Calculated properties

Within r2SCAN, Ce6Mg23Sn [Fm-3m] is found to have an electrons per atom (filled shells, Sn 5p) of 3.0 and a band centre from the Fermi level (filled shells, Sn 5p) of -1.40 eV. Sc3PbC [Pm-3m] was studied in r2SCAN, where its electrons per atom (filled shells, C 2p) equals 3.5 and its band centre from the Fermi level (filled shells, C 2p) equals -3.01 eV. Within r2SCAN, PdRhSr₄ [No. 15] is found to have an electrons per atom (filled shells, Rh 4d) of 9.0, a band centre from the Fermi level (filled shells, Rh 4d) of -1.68 eV, an electrons per atom (filled shells, Pd 4d) of 9.7 and a band centre from the Fermi level (filled shells, Pd 4d) of -2.54 eV. Within r2SCAN, InPu₂Tc [No. 123] is found to have an electrons per atom (filled shells, Pu 6d) of 2.4, a band centre from the Fermi level (filled shells, Pu 6d) of -2.19 eV, an electrons per atom (filled shells, Pu 5f) of 5.4, a band centre from the Fermi level (filled shells, Pu 5f) of -0.99 eV, an electrons per atom (filled shells, Tc 4d) of 5.9 and a band centre from the Fermi level (filled shells, Tc 4d) of -2.16 eV. La₃N₃Se₂Si [No. 148] was studied in r2SCAN, where its electrons per atom (filled shells, La 5d) equals 1.5, its band centre from the valence band top (filled shells, La 5d) equals -1.92 eV, its electrons per atom (filled shells, La 4f) equals 0.2, its band centre from the valence band top (filled shells, La 4f) equals -1.00 eV, its electrons per atom (filled shells, Si 3p) equals 1.1 and its band centre from the valence band top (filled shells, Si 3p) equals -3.76 eV. Ag2Au6Sn [C2/m] was studied in r2SCAN, where its electrons per atom (filled shells, Sn 5p) equals 2.9 and its band centre from the Fermi level (filled shells, Sn 5p) equals -4.27 eV. AgCl₅LaTl [No. 15] was studied in r2SCAN+rVV10, where its electrons per atom (filled shells, Tl 6s) equals 1.9, its band centre from the valence band top (filled shells, Tl 6s) equals -3.23 eV, its electrons per atom (filled shells, Tl 6p) equals 0.7, its electrons per atom (filled shells, Ag 4d) equals 9.9, its band centre from the valence band top (filled shells, Ag 4d) equals -1.68 eV and its electrons per atom (filled shells, La 5d) equals 1.5. Ce3Tl [Pm-3m] was studied in r2SCAN, where its electrons per atom (filled shells, Tl 6p) equals 2.1 and its band centre from the Fermi level (filled shells, Tl 6p) equals -1.23 eV. Within r2SCAN, NbRuPd [C2/m] is found to have an electrons per atom (filled shells, Nb 4d) of 4.0, a band centre from the Fermi level (filled shells, Nb 4d) of -2.85 eV, an electrons per atom (filled shells, Ru 4d) of 7.3, a band centre from the Fermi level (filled shells, Ru 4d) of -2.51 eV, an electrons per atom (filled shells, Pd 4d) of 9.2 and a band centre from the Fermi level (filled shells, Pd 4d) of -3.57 eV. BiMg₂O₆P [No. 62] was studied in r2SCAN, where its electrons per atom (filled shells, Bi 6s) equals 1.7, its band centre from the valence band top (filled shells, Bi 6s) equals -7.70 eV, its electrons per atom (filled shells, Bi 6p) equals 1.4, its band centre from the valence band top (filled shells, Bi 6p) equals -2.82 eV, its electrons per atom (filled shells, P 3p) equals 1.0 and its band centre from the valence band top (filled shells, P 3p) equals -5.16 eV. C₁₅H₁₇F₂NO [No. 2] was studied in r2SCAN+rVV10, where its electrons per atom (filled shells, C 2p) equals 2.8, its band centre from the valence band top (filled shells, C 2p) equals -5.26 eV, its electrons per atom (filled shells, H 1s) equals 0.7, its band centre from the valence band top (filled shells, H 1s) equals -5.91 eV, its electrons per atom (filled shells, O 2p) equals 4.3 and its band centre from the valence band top (filled shells, O 2p) equals -3.78 eV. Within r2SCAN, Mg12In5Bi2 [C2/m] is found to have an electrons per atom (filled shells, In 5s) of 1.6, a band centre from the Fermi level (filled shells, In 5s) of -5.37 eV, an electrons per atom (filled shells, In 5p) of 3.1, a band centre from the Fermi level (filled shells, In 5p) of -2.54 eV, an electrons per atom (filled shells, Bi 6s) of 1.9 and a band centre from the Fermi level (filled shells, Bi 6s) of -11.20 eV. Within r2SCAN, Ge₂Ni₃ [No. 166] is found to have an electrons per atom (filled shells, Ni 3d) of 8.9, a band centre from the Fermi level (filled shells, Ni 3d) of -2.34 eV, an electrons per atom (filled shells, Ge 4s) of 1.5, a band centre from the Fermi level (filled shells, Ge 4s) of -9.46 eV, an electrons per atom (filled shells, Ge 4p) of 2.9 and a band centre from the Fermi level (filled shells, Ge 4p) of -4.36 eV. Within r2SCAN, Ba₂Mg₁₅Sc₂ [No. 166] is found to have an electrons per atom (filled shells, Ba 5p) of 6.0, a band centre from the Fermi level (filled shells, Ba 5p) of -13.86 eV, an electrons per atom (filled shells, Sc 3d) of 2.1 and a band centre from the Fermi level (filled shells, Sc 3d) of -0.92 eV. Within r2SCAN, La8In3 [C2/m] is found to have an electrons per atom (filled shells, In 5p) of 2.0 and a band centre from the Fermi level (filled shells, In 5p) of -1.33 eV. C3H10N2O5 [Pna21] was studied in r2SCAN+rVV10, where its electrons per atom (filled shells, C 2p) equals 2.0, its band centre from the valence band top (filled shells, C 2p) equals -5.74 eV, its electrons per atom (filled shells, H 1s) equals 0.5, its band centre from the valence band top (filled shells, H 1s) equals -7.32 eV, its electrons per atom (filled shells, O 2p) equals 4.7 and its band centre from the valence band top (filled shells, O 2p) equals -3.16 eV.